DFT results

manganese mononitride [R-3c] by r2SCAN → total magnetic moment 0.00 μB per formula unit